{"formula": "La2SiCl2", "sg": "P-3m1", "xc": "r2SCAN+rVV10", "cell volume per atom [A^3/atom]": 28.9}
{"formula": "Sr3Y8CrF32", "sg": "Cm", "xc": "r2SCAN0", "cell volume per atom [A^3/atom]": 13.3}